Simulation summary

Formula & Symmetry & Method & Unit cell volume (hexagonal axes) [Å³] & Number of atoms in the cell \\
\hline
PbYO2 & R-3m & r2SCAN & 219.5 & 12 \\